1. In2Te3S2 (Cmc21): r²SCAN+rVV10 cell volume V (Z = 4) 871.6 Å³
2. ullmannite-type PdSbS: DFT (PBEsol) cell volume V (Z = 4) 233.9 Å³